Calculated properties

crystal; space group; method; electronic contribution to the dielectric constant from r2SCAN
Fr2SnBi2; Ibam; r2SCAN; 8.35
CaAl2Se4; Cccm; r2SCAN; 5.29